Task: estimate the r2SCAN+rVV10 and r2SCAN result for Sr2Ca2Bi2S (I4/mmm, #139).
Answer: mean longitudinal polar phonon 17 meV